Calculated properties

At the r2SCAN level, Zr2Ni3Si4 (space group Cmce) shows a mean Bader charge on zirconium atoms of 1.50 e, a mean Bader charge on nickel atoms of -0.70 e and a mean Bader charge on silicon atoms of -0.23 e.